Within DFT-PBEsol, rhombohedral UON (R-3m, no. 166) is found to have a density of 12.12 g/cc and a N(E_F) of 1.07 per eV per atom. Within DFT-PBEsol, tetragonal YLa (I4_1/amd, no. 141) is found to have a density of 5.77 g/cc and a N(E_F) of 1.93 per eV per atom. Within DFT-r2SCAN, orthorhombic potassium hydroxide (Cmc2_1, no. 36) is found to have a density of 2.29 g/cc, an E_compound − E_competing phases of -184 meV/atom and an E_coh of 3.45 eV/atom. Measurements on KOH (P21/m) find a density of 2.1 g/cm³ (specific gravity) and a cohesive energy of 3.3885 eV per atom (298 K). rhombohedral Ti4KAs5 (R-3m, no. 166) was studied in DFT-PBEsol, where its density equals 5.23 g/cc and its N(E_F) equals 0.35 per eV per atom. Within r²SCAN+rVV10, cubic BiPtSb (P2_13, no. 198) is found to have a density of 12.11 g/cc, an E_compound − E_competing phases of 10 meV/atom, an E_coh of 4.21 eV/atom and a N(E_F) of 0.172 per eV per atom. orthorhombic Sr2B3H12Cl (Cmcm, no. 63) was studied in DFT-r2SCAN, where its density equals 1.96 g/cc, its E_compound − E_competing phases equals 3 meV/atom and its E_coh equals 3.49 eV/atom. Within DFT-r2SCAN, hexagonal V3TaB8 (P6/mmm, no. 191) is found to have a density of 7.18 g/cc, an E_compound − E_competing phases of 20 meV/atom, an E_coh of 6.71 eV/atom and a N(E_F) of 0.38 per eV per atom. rhombohedral Zn4NaSb3 (R-3m, no. 166) was studied in DFT-PBE, where its density equals 5.30 g/cc, its E_compound − E_competing phases equals 24 meV/atom, its E_coh equals 1.81 eV/atom and its N(E_F) equals 0.16 per eV per atom. trigonal Mg2CaSb2 (P-3m1, no. 164) was studied in r²SCAN+rVV10, where its density equals 3.92 g/cc, its E_compound − E_competing phases equals -102 meV/atom and its E_coh equals 3.17 eV/atom. As measured, it has a density of 3.95 g/cm³ (Al2CaSi2 type, direct density measurement). Within DFT-r2SCAN, orthorhombic Na2GdO4 (Pmmm, no. 47) is found to have a density of 4.39 g/cc, an E_compound − E_competing phases of 192 meV/atom, an E_coh of 4.37 eV/atom and a N(E_F) of 0.08 per eV per atom. Fr3Ra2SbBr4 (P-3m1) was studied in r²SCAN+rVV10, where its density equals 5.40 g/cc and its E_compound − E_competing phases equals 70 meV/atom. Within DFT-r2SCAN, GdPtAs (P63/mmc) is found to have a density of 11.47 g/cc, an E_compound − E_competing phases of -53 meV/atom, an E_coh of 5.55 eV/atom and a N(E_F) of 0.19 per eV per atom.